Simulation summary

Calculations on Li₂HgSnS₂Te₂ [C2, no. 5] with DFT (PBEsol) yield a unit cell volume (Z = 2) of 432.4 Å³.
With r2SCAN meta-GGA, we obtain for VMo₂C₂ [R3̄m, no. 166] a conventional cell volume (hexagonal axes) of 165.4 Å³ and a number of formula units Z of 3.
With MACE-MPA-0 (machine-learned potential), we obtain for Mg2Zn4Se5Te [Cm] a cell volume V of 621.9 Å³ and a number of formula units Z of 2.
Calculations on Zr₃W₂ [I4/mmm, no. 139] with r2SCAN meta-GGA yield a cell volume V of 198.3 Å³ and a number of formula units Z of 2.